- tetragonal Ti5Ge4 (P41212, No. 92): r²SCAN volume of the unit cell 575.6 Å³, number of atoms in the cell 36
- hexagonal iron diboride (FeB2) (P6/mmm, No. 191): LDA conventional cell volume 20.44 Å³, number of formula units Z 1
- orthorhombic GaAlV4 (Cmmm, No. 65): LAK cell volume 172.1 Å³, number of formula units Z 2
- orthorhombic Ga2V5ZrN2 (Amm2, No. 38): PET-OMat-S (machine-learned potential) unit cell volume (20 atoms) 256.5 Å³
- orthorhombic MoW2Se9 (Cmmm, No. 65): PET-MAD-S 1.6 (machine-learned potential) cell volume V 755.0 Å³, number of atoms in the cell 24
- hexagonal GaZn2Ni (P63/mmc, No. 194): r²SCAN conventional cell volume 109.7 Å³, number of atoms in the cell 8, volume per atom 13.71 Å³
- trigonal BiCaKI6 (P312, No. 149): vdW-DF-cx cell volume V 406.1 Å³, number of atoms in the cell 9, volume per atom 45.12 Å³
- orthorhombic indium monoselenide (InSe) (Pnnm, No. 58): r2SCAN+D3(BJ) cell volume V 210.2 Å³, number of atoms in the cell 8
- Ir2CuAl (Fm-3m): r2SCAN+D3(BJ) unit cell volume (Z = 4) 207.6 Å³
- hexagonal Bi2CuZr6 (P-62m, No. 189): GGA-PBEsol unit cell volume (9 atoms) 195.8 Å³
- alpha-manganese sesquioxide (Pbca, No. 61): HSE unit cell volume (Z = 16) 833.6 Å³
- trigonal In2CuNaO4 (P-3m1, No. 164): r²SCAN volume of the unit cell (Z = 1) 103.9 Å³
- Sc3LuO6 (P3m1): HSE cell volume V 114.3 Å³, number of atoms in the cell 10, volume per atom 11.43 Å³
- rhombohedral CaNa2Si4 (R-3m, No. 166): r2SCAN+rVV10 volume of the unit cell (hexagonal axes) 507.6 Å³, number of formula units Z 3
- orthorhombic ZnMg3CsPAs2 (Pmm2, No. 25): MACE-MPA-0+D3(BJ) (machine-learned potential) unit cell volume 192.3 Å³, number of atoms in the cell 8
- orthorhombic lutetium monosilicide (LuSi) (Cmcm, No. 63): r²SCAN (remark: doubtful) conventional cell volume (Z = 4) 158.6 Å³